compound; functional; remark; interface binding energy [meV/Å²]; interlayer distance [Å]; interface dipole Δ [eV]
PtS2 on SnS; r²SCAN+rVV10; -; 19.8; 3.19; 0.398
2D heterostructure ZrSeS/Mo₀.₂₅W₀.₇₅Te₂; r²SCAN+rVV10; unreliable, as it has next to no gap; 15.58; 3.582; 0.195
2D heterostructure GaTe/BiTeI; r²SCAN+rVV10; -; 10.98; 3.822; -0.034
WTeSe on GaS; r²SCAN+rVV10; -; 14.87; 3.517; 0.044